Simulation summary

Task: estimate the r2SCAN+rVV10 result for Sr3US6 [No. 167].
Answer: C_V at 50 K 78 J/(mol K), C_V at 100 K 158 J/(mol K), C_V at 200 K 216 J/(mol K), C_V at 298 K 233 J/(mol K), C_V at 600 K 245 J/(mol K) and C_V at 1000 K 248 J/(mol K)

Task: estimate the r2SCAN+rVV10 result for La3SiBr3 [No. 214].
Answer: E_hull 0.0 meV atom⁻¹, cohesive energy per atom 4.85 eV atom⁻¹, density of states at the Fermi energy 0.39 per eV per atom, bare electronic specific heat coefficient γ 6.44 mJ/(mol K²) and crystal density 5.05 g cm⁻³

Task: estimate the r²SCAN result for Co2Sb3 [No. 167].
Answer: E_hull 97 meV atom⁻¹, cohesive energy per atom 3.43 eV atom⁻¹, density of states at the Fermi energy 0.54 per eV per atom, bare electronic specific heat coefficient γ 6.35 mJ/(mol K²), crystal density 8.39 g cm⁻³ and ΔE_f with SOC -0.013 eV atom⁻¹

Q: What does PBEsol+DMFT give for Ru11Si5 [No. 221] (lattice fixed to that of Fe11Si5)?
A: The γ is 37.30 mJ/(mol K²).